First-principles data

monolayer HfS2 contacted by TiN(100) was studied in r²SCAN+rVV10, where its energy per unit area to separate the interface into unrelaxed slabs equals 0.944 J/m2, its height of the monolayer above the substrate surface equals 2.79 Å, its WF of the contact equals 2.88 eV and its change in E_vac after adding the 2D layer equals 2.15 eV.
Within RPBE, the (11-21) surface of B2LaRu3 (P6/mmm, #191) (remark: on (11−21), next to B, La and Ru, at a higher saddle than the lowest, with the bond at 1.24 Å) is found to have a transition-state energy ETS for dissociative adsorption of N2 with the RPBE functional of 0.23 eV.
Within r²SCAN+rVV10, Bi3SrZr (Pbcm, #57) is found to have an average atomic basin volume of strontium from Bader analysis of 21.1 Å^3, an average atomic basin volume of zirconium from Bader analysis of 17.3 Å^3 and an average atomic basin volume of bismuth from Bader analysis of 39.8 Å^3.
Hf3MgPd12 (P4/mmm, #123) was studied in r²SCAN, where its electric field gradient Vzz at Mg equals 0.22 ×10²¹ V/m², its η of the EFG at Mg equals 0.00, its magnitude of the Mg quadrupole coupling constant equals 1.08 MHz and its highest pure quadrupole resonance frequency of magnesium equals 0.324 MHz.
The (10-10) surface of scandium polonide (P6_3/mmc, #194) was studied in r²SCAN, where its work function equals 3.60 eV.
Within r²SCAN+rVV10, C8H6Br2I3S6 (Cmcm, #63) is found to have a hull distance of 207 meV/atom, an E_coh of 3.95 eV atom⁻¹, a mass density of 2.95 g/cm^3 and a heat of formation with spin-orbit effects included of 0.106 eV atom⁻¹.
Within r²SCAN, Vac(Pt)^{0} in Hf2NPtV (P4/mmm, #123) (supercell size: 30 atoms, reference: pure elements) is found to have an E_form of 3.72 eV.
Within r²SCAN+U+rVV10 shifted to the HSE06 gap, Cl6HfMn (R-3, #148) is found to have a real part of the refractive index at 589 nm with the electric field perpendicular to c of 1.99 and a refractive index nc at 589 nm of 2.01.
Within r²SCAN, Al2GaY8 (C2/m, #12) is found to have a net magnetic moment μ of 0.08 μ_B/atom.
Within r²SCAN, Sr2Ni3GaGe4 (P-4m2) is found to have a V/N of 17.9 Å^3/atom.
Te6TiV2 (C2/m, #12) was studied in r²SCAN + SOC, where its V orbital magnetic moment (spin quantization axis along b) equals -0.017 μB.
Al2Se2SrTe2 (Cccm, #66) was studied in r²SCAN+rVV10, where its average partial charge on strontium by Bader partitioning equals 1.54 e, its average partial charge on aluminum by Bader partitioning equals 2.13 e, its average partial charge on tellurium by Bader partitioning equals -1.39 e and its average partial charge on selenium by Bader partitioning equals -1.51 e.
Cl(O) in Li7NbO6 (R3, #146) (9b position, fractional coordinates 0.05, 0.35, 0.93) was studied in r²SCAN with HSE06 band edges (remark: further charges may be stable; The perfect crystal gains by a distortion that a defect or a carrier set off in another calculation, so it is probably unstable at 0 K, and these numbers are for the undistorted form), where its 300 K emission peak width (FWHM) for capture of a VBM hole by the 0 charge state equals 0.72 eV.
The (13-1) surface of AgF5Pt (C2/c, #15) (terminated by a half layer of F, with F, a half layer of F and F beneath, from the bulk band edges) was studied in r²SCAN, where its surface electron affinity χ equals 7.15 eV.
Within r²SCAN+D4, Cd2O6SrTe (R-3, #148) (remark: doubtful) is found to have a harmonic average of the effective mass of holes over crystal directions of 3.138 m₀.
Within r²SCAN, TaNb2Mo2 (Cmcm) is found to have a V/N of 16.9 Å^3/atom.
Within HSE06+D3, ClH6IO2 (R3m, #160) (-3% biaxial strain parallel to (0001), zero out-of-plane strain) is found to have a mean NN distance of 1.227 Å, a shortest I–neighbor distance in the first coordination shell of 2.252 Å and a maximum distance from I to its first-shell neighbors of 2.252 Å.
Within GGA-PBEsol, CdO3Sr2 (Imm2, #44) (biaxially strained by +0.8% in the (001) plane) is found to have a lattice constant a of 3.584 Å, a lattice parameter b of 14.84 Å, a unit-cell edge length c of 3.535 Å, a mass density of 5.927 g/cm^3, a mean NN distance of 2.376 Å and a shortest Cd–neighbor distance in the first coordination shell of 2.374 Å.
a film of SrF2(110) on ScAl3N4(010) [wurtzite (11-20)] was studied in r²SCAN+rVV10, where its W_sep equals 1.04 J/m2, its shortest interatomic distance across the interface equals 1.79 Å and its interfacial dipole energy equals -1.44 eV.
Within GGA-PBEsol, Eu4PtPd (C2/m) is found to have a lowest q = 0 optical phonon frequency ν_opt (minus sign if imaginary) of 25.09 cm⁻¹.
Hf2IrRh (Fm-3m, #225) was studied in GGA-PBEsol, where its computed bandgap equals 0.00 eV.
Within r²SCAN, Ba2O8P2Pd (C2/m, #12) (calculated at 300 K) is found to have a cubic-to-harmonic force ratio in percent at classical thermal displacements of 14, a 100 × τ_4ph⁻¹/τ_total⁻¹ for heat-carrying modes of 11 and a wave-like tunneling share of κL in percent of 4.
Within r²SCAN+rVV10, Ca3Cl10Tl4 (I4/mmm, #139) is found to have an enthalpy of formation of -2.02 eV atom⁻¹.
Within DD-RSH-CAM, 3R-tungsten(IV) sulfide (R3m, #160) is found to have a computed smallest valence-to-conduction band gap at the same k-point of 2.368 eV. In the lab, it shows a smallest direct gap of 2.06 eV (3R, 77 K, A exciton transition energy, exciton binding not added).
Within r²SCAN+rVV10, ordered NaIn0.5Ga1.5I3 (C2/m, #12) is found to have a n(In 5s) per atom summed over filled states of 1.9, a normalized first moment of the occupied In 5s projected density of states about the VBM of -3.22 eV, a n(In 5p) per atom summed over filled states of 1.1, a n(Ga 4s) per atom summed over filled states of 2.0, a normalized first moment of the occupied Ga 4s projected density of states about the VBM of -4.15 eV and a n(Ga 4p) per atom summed over filled states of 1.1.
C6Ta3TiV2 (P4mm, #99) was studied in r²SCAN, where its V/N equals 10.3 Å^3/atom.
AlSiTe3 (P-31m, #162) was studied in r²SCAN + SOC, where its VB spin splitting equals 0.00 meV, its VB spin-splitting coefficient α equals 0.00 eV Å, its conduction-band spin splitting Δc equals 0.00 meV and its spin-splitting parameter α of the conduction band equals 0.00 eV Å.
Within r²SCAN, Sr3Ag4Ga4 (Immm) is found to have a n(Ag 4d) per atom summed over filled states of 9.8, a normalized first moment of the occupied Ag 4d projected density of states about EF of -5.16 eV, a n(Ga 4s) per atom summed over filled states of 1.5, a normalized first moment of the occupied Ga 4s projected density of states about EF of -6.24 eV, a n(Ga 4p) per atom summed over filled states of 2.8 and a normalized first moment of the occupied Ga 4p projected density of states about EF of -2.01 eV.
Ba6OP3 (Cmc2_1, #36) was studied in r²SCAN+rVV10 (remark: metallic, and in good metals electrons carry most of the heat), where its bulk modulus divided by modulus of rigidity equals 2.86, its compressional wave velocity equals 3.19 km s⁻¹, its transverse wave speed cT equals 1.56 km s⁻¹, its average speed of sound equals 1.75 km s⁻¹, its θD equals 157 K and its κL,min equals 0.32 W/m-K.
KNa3O5Ru (C2/m, #12) was studied in r²SCAN, where its magnitude of the Ru quadrupole coupling constant equals 324 MHz and its highest pure quadrupole resonance frequency of ruthenium equals 97.0 MHz.
Within r²SCAN, AlCu11La (C2/m, #12) is found to have an ε2 at 0.5 eV excluding the intraband (Drude) term of 113, an ε2 at 0.75 eV excluding the intraband (Drude) term of 86, an ε2 at 1 eV excluding the intraband (Drude) term of 53, an ε2 at 1.25 eV excluding the intraband (Drude) term of 40, an ε2 at 1.5 eV excluding the intraband (Drude) term of 26 and an ε2 at 2 eV excluding the intraband (Drude) term of 14.
FeLi4NiO6 (C2, #5) was studied in r²SCAN+U, where its net magnetic moment μ equals 0.00 μ_B/atom.